Calculated properties

Calculations on FeCoPt6 in Fm-3m with EAM (force field) yield a unit-cell volume (32 atoms) of 445.6 Å³ and a volume per atom of 13.93 Å³.